Calculated properties

Task: estimate the HSE06 result for a vacancy–arsenic defect pair (V_C–As_Si) in 4H-silicon carbide [P63mc] (remark: at or just beyond a band edge in HSE06).
Answer: double acceptor level (2-/-) above E_v 3.14 eV and double acceptor level (2-/-) below E_c 0.00 eV